Calculated properties

GeNbY (P4/nmm, tetragonal) by vdW-DF3-opt2 → unit-cell volume 124.5 Å³, number of atoms in the cell 6, volume per atom 20.75 Å³
Cd2Bi2O4BrCl (Pm) by PBE+D3 → unit cell volume 204.7 Å³, number of formula units Z 1
GeO4Si (P2, monoclinic) by rigid-ion Morse (force field) (remark: doubtful: the cell may not be fully relaxed) → unit cell volume 259.1 Å³, number of formula units Z 3
Co7F16Na (C2, monoclinic) by r2SCAN+U → unit cell volume (48 atoms) 559.7 Å³
MgGeSi2P4 (I-4) by DFT (LDA) → unit-cell volume (16 atoms) 314.5 Å³
KRuP (P213) by r2SCAN+rVV10 → cell volume V 258.7 Å³, number of formula units Z 4, volume per atom 21.56 Å³
CdMg2O4Zn (P4/mmm, tetragonal) by r2SCAN+rVV10 → unit cell volume 84.30 Å³, number of formula units Z 1
Na2Tl2SiSe4 (C2/c) by r2SCAN+rVV10 → conventional cell volume 982.8 Å³, number of formula units Z 4
Hf2O5Zn (Pnma, orthorhombic) by DFT-r2SCAN → cell volume (Z = 4) 402.2 Å³
MoSe4Sn (C2/m, monoclinic) by DFT (LDA) → volume of the conventional unit cell (12 atoms) 273.1 Å³
FeGeHf (P-62m, hexagonal) by DFT-r2SCAN → unit cell volume (9 atoms) 140.2 Å³
BrErMoO4 (P-1, triclinic) by DFT-r2SCAN → volume of the conventional unit cell (Z = 4) 486.9 Å³
CuRuSc2 (Fm-3m, cubic) by DFT-HSE06 → unit-cell volume 266.3 Å³, number of formula units Z 4, volume per atom 16.64 Å³
Ta3Re2 (I4/mmm) by DFT-PBEsol → unit-cell volume 162.7 Å³, number of atoms in the cell 10
BrGeI (Pnma, orthorhombic) by DFT-r2SCAN → volume of the conventional unit cell 414.1 Å³, number of atoms in the cell 12
Cu5GaO4 (P-1, triclinic) by DFT-r2SCAN → unit cell volume 880.8 Å³, number of formula units Z 8
C4TaV2W (C2/m, monoclinic) by DFT-PBEsol → unit cell volume 155.4 Å³, number of atoms in the cell 16, volume per atom 9.710 Å³
AlIrO6Sr (P-31c, trigonal) by DFT-r2SCAN → unit cell volume (Z = 2) 238.9 Å³
BaTl (I4/mmm, tetragonal) by DFT-r2SCAN → unit cell volume 605.6 Å³, number of formula units Z 8
AlGe2LaO9Sr2 (P3m1, trigonal) by DFT-r2SCAN → volume of the conventional unit cell 165.0 Å³, number of atoms in the cell 15, volume per atom 11.00 Å³
InTe (Pnnm, orthorhombic) by DFT (LDA) → unit cell volume 236.0 Å³, number of formula units Z 4
Cu2GaAlOSe3 (P1) by SevenNet-0 (machine-learned potential) → cell volume V (8 atoms) 154.1 Å³
Cd3Ga3S2Sb3Se (Cm, monoclinic) by DFT-HSE06 → volume of the unit cell 667.7 Å³, number of formula units Z 2
In3GaS6 (R3) by DFT-PBEsol → unit-cell volume (hexagonal axes) 627.1 Å³, number of atoms in the cell 30, volume per atom 20.90 Å³